DFT results

Calculations on LaPt3Be2 [P6/mmm] with DFT-PBE yield a unit cell volume of 95.04 Å³, a number of formula units Z of 1 and a volume per atom of 15.84 Å³.
Calculations on AgKSe [P63/mmc, #194] with DFT-r2SCAN yield a unit cell volume of 163.7 Å³ and a number of atoms in the cell of 6.
With SCAN, we obtain for InAlN2 [P4/mmm] a conventional cell volume of 42.79 Å³ and a number of atoms in the cell of 4.
With r2SCAN+U, we obtain for VP2O6 [C2/c, #15] a volume of the unit cell (Z = 8) of 884.9 Å³.
Calculations on Nb2Ti3C4 [C2/m, #12] with PET-OMat-S (machine-learned potential) yield a unit cell volume of 211.4 Å³, a number of formula units Z of 2 and a volume per atom of 11.75 Å³.
With HSE12, we obtain for Cd3HgSe2S2 [Amm2] a unit cell volume of 435.3 Å³, a number of formula units Z of 2 and a volume per atom of 27.20 Å³.
Calculations on Al3Co4Nb2 [P-3m1, #164] with DFT-r2SCAN yield a unit cell volume of 120.9 Å³ and a number of atoms in the cell of 9.
With PET-OMAD-S (machine-learned potential), we obtain for MoAs [P4/nmm, #129] a conventional cell volume (Z = 2) of 61.37 Å³ and a volume per atom of 15.34 Å³.
Calculations on Nb4O5 [Cmmm, #65] with DFT-r2SCAN yield a cell volume V (18 atoms) of 221.8 Å³.
With DFT-r2SCAN, we obtain for Ag7SiF12 [R-3, #148] a unit cell volume (hexagonal axes, 60 atoms) of 870.0 Å³.
With DFT-r2SCAN, we obtain for La2Ti2O7 [Cmc21] a unit cell volume (Z = 4) of 558.4 Å³.
Calculations on Pb3Lu [Pmma, #51] with DFT-r2SCAN yield a unit cell volume (Z = 2) of 232.2 Å³ and a volume per atom of 29.03 Å³.
Calculations on Ta3FeS6 [P6322, #182] with r2SCAN+U yield a unit-cell volume (Z = 2) of 363.2 Å³.
With DFT-PBEsol, we obtain for GaP [R-3m, #166] a cell volume (hexagonal axes, Z = 6) of 248.0 Å³.
With DFT-HSE06, we obtain for LuAuAg [I4mm] a unit cell volume (6 atoms) of 121.6 Å³ and a volume per atom of 20.27 Å³.
With DFT-r2SCAN, we obtain for HoTiFe8Co3 [Imm2] a unit cell volume (26 atoms) of 340.6 Å³ and a volume per atom of 13.10 Å³.
Calculations on Ni7Co [Fm-3m, #225] with DFT-r2SCAN yield a cell volume (Z = 4) of 338.2 Å³ and a volume per atom of 10.57 Å³.
Calculations on Pd5Mo [Cmmm, #65] with EAM (force field) yield a volume of the unit cell (12 atoms) of 183.2 Å³.
Calculations on PbTi2SnO6 [P4/mmm] with DFT-PBEsol yield a cell volume V (10 atoms) of 119.5 Å³.
Calculations on ZnRb2I3Cl [Immm, #71] with DFT-PBEsol yield a conventional cell volume of 509.9 Å³, a number of formula units Z of 2 and a volume per atom of 36.42 Å³.
With r2SCAN+U, we obtain for MoNa3O4 [Pmn21, #31] a volume of the conventional unit cell (Z = 2) of 247.4 Å³.
With rVV10, we obtain for Mg2GeZnO4 [Pmm2, #25] a cell volume (8 atoms) of 92.82 Å³.
With r2SCAN+rVV10, we obtain for double perovskite TaScBa2O6 a conventional cell volume of 553.7 Å³ and a number of formula units Z of 4.
Calculations on FeW [Pm-3m] with EAM (force field) yield a volume of the unit cell (Z = 1) of 27.04 Å³ and a volume per atom of 13.52 Å³.
Calculations on SnHfSe2Te2 [Cm, #8] with r2SCAN+D3(BJ) yield a unit cell volume of 353.8 Å³, a number of formula units Z of 2 and a volume per atom of 29.49 Å³.
Calculations on NaCaOF [P4/mmm] with DFT-r2SCAN yield a cell volume (Z = 1) of 52.56 Å³ and a volume per atom of 13.14 Å³.
Calculations on ZnSe [R3m] with Stillinger-Weber (force field) yield a volume of the conventional unit cell (hexagonal axes) of 819.8 Å³ and a number of atoms in the cell of 36.
Calculations on LaMg2GaO5 [P1] with DFT-r2SCAN yield a volume of the unit cell of 796.3 Å³ and a number of formula units Z of 8.
With r2SCAN+U, we obtain for CrNiF6 [R-3, #148] a cell volume V (hexagonal axes) of 280.1 Å³, a number of atoms in the cell of 24 and a volume per atom of 11.67 Å³.
With r2SCAN+SOC, we obtain for Mo2W3Ta [Cmm2, #35] a volume of the conventional unit cell of 193.3 Å³ and a number of formula units Z of 2.
With DFT-HSE06, we obtain for CaPb2AsBr2Cl [P4/mmm, #123] a volume of the unit cell of 223.0 Å³ and a number of atoms in the cell of 7.
With mBEEF, we obtain for Au2MgSiSe4 [I-42m, #121] a volume of the conventional unit cell of 390.6 Å³ and a number of atoms in the cell of 16.